Simulation summary

At the r²SCAN level, spinel In2S4Zn (calculated at 600 K) shows a median mean free path of heat-carrying phonons of 61 nm, a median v_g of heat-carrying phonons of 2.8 km s⁻¹ and a median lifetime of heat-carrying phonons of 23 ps.

According to r²SCAN+rVV10, Bi2Mg2Sr (P-3m1, no. 164) (calculated at 600 K) has a median mean free path of heat-carrying phonons of 21 nm, a median v_g of heat-carrying phonons of 1.6 km s⁻¹ and a median lifetime of heat-carrying phonons of 13 ps.

At the r²SCAN level, AlGaO3 (Pna2_1, no. 33) (calculated at 600 K) shows a median mean free path of heat-carrying phonons of 10 nm, a median v_g of heat-carrying phonons of 3.9 km s⁻¹ and a median lifetime of heat-carrying phonons of 2.8 ps.

According to r²SCAN+U, CaMgNiF6 (P-31c) (at 300 K) has a median mean free path of heat-carrying phonons of 25 nm, a median v_g of heat-carrying phonons of 2.9 km s⁻¹ and a median lifetime of heat-carrying phonons of 7.8 ps.

At the r²SCAN+U level, FeGaO5Sr2 (Cmc2_1, no. 36) (calculated at 300 K) shows a median mean free path of heat-carrying phonons of 16 nm, a median v_g of heat-carrying phonons of 2.8 km s⁻¹ and a median lifetime of heat-carrying phonons of 5.0 ps.

According to r²SCAN, Sm2Ta2O7Cl2 (C2/m) (at 300 K) has a median mean free path of heat-carrying phonons of 24 nm, a median v_g of heat-carrying phonons of 2.6 km s⁻¹ and a median lifetime of heat-carrying phonons of 8.9 ps.

According to r²SCAN, Ba2Nb2O7 (C2/m, no. 12) (calculated at 300 K) has a median mean free path of heat-carrying phonons of 11 nm, a median v_g of heat-carrying phonons of 2.3 km s⁻¹ and a median lifetime of heat-carrying phonons of 4.5 ps.

At the r²SCAN+rVV10 level, BaLaCuSe3 (Pnma) (at 300 K) shows a median mean free path of heat-carrying phonons of 19 nm, a median v_g of heat-carrying phonons of 1.6 km s⁻¹ and a median lifetime of heat-carrying phonons of 12 ps.

According to r²SCAN, AlO6RuSr2 (Fm-3m, no. 225) (calculated at 600 K) has a median mean free path of heat-carrying phonons of 2.4 nm, a median v_g of heat-carrying phonons of 3.6 km s⁻¹ and a median lifetime of heat-carrying phonons of 0.79 ps.

According to r²SCAN, CaO4Sc2 (Pnma, no. 62) (calculated at 600 K) has a median mean free path of heat-carrying phonons of 8.5 nm, a median v_g of heat-carrying phonons of 4.2 km s⁻¹ and a median lifetime of heat-carrying phonons of 1.8 ps.

According to r²SCAN, sulvanite (Cu3S4V) (calculated at 300 K) has a median mean free path of heat-carrying phonons of 120 nm, a median v_g of heat-carrying phonons of 2.3 km s⁻¹ and a median lifetime of heat-carrying phonons of 49 ps.

At the r²SCAN level, Ba3O9Rh2 (R-3c, no. 167) (calculated at 300 K) shows a median mean free path of heat-carrying phonons of 14 nm, a median v_g of heat-carrying phonons of 2.3 km s⁻¹ and a median lifetime of heat-carrying phonons of 6.5 ps.

At the r²SCAN+rVV10 level, K2P2Si (Ibam, no. 72) (calculated at 600 K) shows a median mean free path of heat-carrying phonons of 5.9 nm, a median v_g of heat-carrying phonons of 3.1 km s⁻¹ and a median lifetime of heat-carrying phonons of 1.9 ps.

According to r²SCAN, inverse Heusler CoFe2Ge (calculated at 300 K) has a median mean free path of heat-carrying phonons of 15 nm, a median v_g of heat-carrying phonons of 2.7 km s⁻¹ and a median lifetime of heat-carrying phonons of 5.2 ps.

At the r²SCAN+rVV10 level, Mn3PS8 (R-3m) (at 300 K) shows a median mean free path of heat-carrying phonons of 84 nm, a median v_g of heat-carrying phonons of 3.6 km s⁻¹ and a median lifetime of heat-carrying phonons of 20 ps.

At the r²SCAN level, ZnRh2Se4 (Fd-3m) (at 300 K) shows a median mean free path of heat-carrying phonons of 130 nm, a median v_g of heat-carrying phonons of 2.3 km s⁻¹ and a median lifetime of heat-carrying phonons of 46 ps.

At the r²SCAN level, half-Heusler AsCoZr (calculated at 300 K) shows a median mean free path of heat-carrying phonons of 39 nm, a median v_g of heat-carrying phonons of 3.1 km s⁻¹ and a median lifetime of heat-carrying phonons of 13 ps.

According to r²SCAN+rVV10, Au2STe (Cm, no. 8) (calculated at 600 K) has a median mean free path of heat-carrying phonons of 12 nm, a median v_g of heat-carrying phonons of 1.3 km s⁻¹ and a median lifetime of heat-carrying phonons of 9.4 ps.

At the r²SCAN level, Ba6HfO8 (Fm-3m, no. 225) (calculated at 300 K) shows a median mean free path of heat-carrying phonons of 7.1 nm, a median v_g of heat-carrying phonons of 2.4 km s⁻¹ and a median lifetime of heat-carrying phonons of 3.7 ps.

At the r²SCAN level, AsRuTe (P2_1/c, no. 14) (calculated at 600 K) shows a median mean free path of heat-carrying phonons of 39 nm, a median v_g of heat-carrying phonons of 2.7 km s⁻¹ and a median lifetime of heat-carrying phonons of 13 ps.

At the r²SCAN level, Ba3CaRu2O9 (P-3m1) (at 300 K) shows a median mean free path of heat-carrying phonons of 31 nm, a median v_g of heat-carrying phonons of 2.8 km s⁻¹ and a median lifetime of heat-carrying phonons of 9.6 ps.

According to r²SCAN+rVV10, AsCuTe3 (Cmc2_1, no. 36) (calculated at 300 K) has a median mean free path of heat-carrying phonons of 7.7 nm, a median v_g of heat-carrying phonons of 1.4 km s⁻¹ and a median lifetime of heat-carrying phonons of 5.3 ps.

According to r²SCAN, SrHfN2 (P4/nmm) (at 300 K) has a median mean free path of heat-carrying phonons of 14 nm, a median v_g of heat-carrying phonons of 2.6 km s⁻¹ and a median lifetime of heat-carrying phonons of 6.3 ps.

At the r²SCAN level, johachidolite AlB3CaO7 (calculated at 300 K) shows a median mean free path of heat-carrying phonons of 21 nm, a median v_g of heat-carrying phonons of 4.9 km s⁻¹ and a median lifetime of heat-carrying phonons of 4.5 ps.

At the r²SCAN+U level, FeTaO4 (P2/c) (at 600 K) shows a median mean free path of heat-carrying phonons of 17 nm, a median v_g of heat-carrying phonons of 2.9 km s⁻¹ and a median lifetime of heat-carrying phonons of 5.3 ps.

At the r²SCAN level, CuGaSTe (Cc, no. 9) (calculated at 600 K) shows a median mean free path of heat-carrying phonons of 69 nm, a median v_g of heat-carrying phonons of 2.3 km s⁻¹ and a median lifetime of heat-carrying phonons of 29 ps.

At the r²SCAN+rVV10 level, O8P2W (C2/m, no. 12) (calculated at 300 K) shows a median mean free path of heat-carrying phonons of 28 nm, a median v_g of heat-carrying phonons of 2.9 km s⁻¹ and a median lifetime of heat-carrying phonons of 9.8 ps.

According to r²SCAN+U, LuNiO3 (P2_1/c, no. 14) (calculated at 600 K) has a median mean free path of heat-carrying phonons of 17 nm, a median v_g of heat-carrying phonons of 2.7 km s⁻¹ and a median lifetime of heat-carrying phonons of 5.9 ps.

At the r²SCAN+rVV10 level, Cd3Mg2Se5 (I-4m2, no. 119) (calculated at 300 K) shows a median mean free path of heat-carrying phonons of 74 nm, a median v_g of heat-carrying phonons of 1.8 km s⁻¹ and a median lifetime of heat-carrying phonons of 47 ps.

According to r²SCAN+rVV10, Nb2PtS4Se2 (C2/m, no. 12) (calculated at 600 K) has a median mean free path of heat-carrying phonons of 29 nm, a median v_g of heat-carrying phonons of 2.7 km s⁻¹ and a median lifetime of heat-carrying phonons of 11 ps.

At the r²SCAN level, Mg3MoN4 (C2/m, no. 12) (calculated at 300 K) shows a median mean free path of heat-carrying phonons of 110 nm, a median v_g of heat-carrying phonons of 4.1 km s⁻¹ and a median lifetime of heat-carrying phonons of 21 ps.

According to r²SCAN, cordierite (Al4Mg2O18Si5) (calculated at 300 K) has a median mean free path of heat-carrying phonons of 80 nm, a median v_g of heat-carrying phonons of 4.1 km s⁻¹ and a median lifetime of heat-carrying phonons of 17 ps.